DFT results

[r2SCAN+rVV10] LaDyO₃ in Pnma: static εr = 41.0